Simulation summary

Zn2PtO4 (Imma) was studied in GGA-PBE, where its conventional cell volume (28 atoms) equals 325.4 Å³. Within r2SCAN+D4, As2TeSe2 (R-3m) is found to have a conventional cell volume (hexagonal axes, Z = 3) of 381.4 Å³ and a volume per atom of 25.43 Å³.